First-principles data

r2SCAN+rVV10 predicts that In4AsSe3 [I4/mmm, tetragonal] has a number of electrons in occupied 5s states per In atom of 1.3, a band center ε_5s − EF of occupied In states of -5.03 eV, a number of electrons in occupied 5p states per In atom of 1.5, a number of electrons in occupied 4s states per As atom of 1.6, a band center ε_4s − EF of occupied As states of -10.96 eV and a number of electrons in occupied 4p states per As atom of 3.7.
HSE06 predicts that the (10-10) surface of RhNiP [P-62m] (10.2 Å film) (remark: doubtful: it includes the strain energy of another functional's geometry) has a surface energy per unit area of 1.76 J/m².